According to r²SCAN+rVV10, Zr3MgBa2O9 (space group P4/mmm) has a ρ_calc of 5.53 g/cm3, an energy relative to competing phases of 252 meV/atom and an atomisation energy per atom of 6.66 eV per atom.
According to DFT (r2SCAN), AlSr3HO4 (space group I4/mcm) has a shear modulus G of 60.3 GPa, a Young's modulus (Y) of 149 GPa, a Poisson's ratio of 0.23, a ρ_calc of 4.65 g/cm3, a bulk modulus B of 91.6 GPa and a universal anisotropy index A^U of 0.25.
At the r²SCAN+rVV10 level, amorphous Hf56Nb44 oxide (remark: a learned potential made the glass) shows a harmonic heat capacity at 100 K of 0.143 J g⁻¹ K⁻¹, a harmonic heat capacity at 150 K of 0.213 J g⁻¹ K⁻¹, a harmonic heat capacity at 200 K of 0.267 J g⁻¹ K⁻¹, a harmonic heat capacity at 250 K of 0.309 J g⁻¹ K⁻¹, a harmonic heat capacity at 300 K of 0.339 J g⁻¹ K⁻¹ and a harmonic heat capacity at 400 K of 0.379 J g⁻¹ K⁻¹.
According to DFT (r2SCAN), a sheet of RhTeCl has an E_vac − E_CBM of 4.37 eV.
According to r²SCAN+rVV10, ordered MgTe0.75Se0.25 (space group P-4m2) has a pressure coefficient dω/dp of the highest optical phonon of 6.9 cm-1/GPa, a −∂ln ν/∂ln V for the topmost phonon mode of 0.95, a lowest mode Grüneisen constant from 50 cm-1 upwards of -1.1 and a bulk modulus of 41 GPa.
According to hybrid DFT (HSE06), Hg on the Ag site (HgAg) in HgAg2SiS4 (space group I-42m) has a (0/+) thermodynamic transition level above the valence band edge of 1.51 eV and a donor ionization energy (0/+) of 0.02 eV.
At the DFT (r2SCAN) level, Zn3Zr4Hf (space group P4/mmm) shows a nearest-neighbour Zr–Zn distance of 2.87 Å and a nearest-neighbour Hf–Zr distance of 3.14 Å.
According to DFT (r2SCAN), VNiRhZn (space group P4mm) has an unscreened free-electron (Drude) plasma energy of 2.82 eV, a minimum unscreened plasma energy over polarizations of 2.54 eV, a lowest bulk plasmon energy of 13.41 eV, a solar absorptance at zero transmittance of 42 %, a T_vis of a 10 nm film of 19 % and a bandwidth of hyperbolic dispersion of 0.00 eV.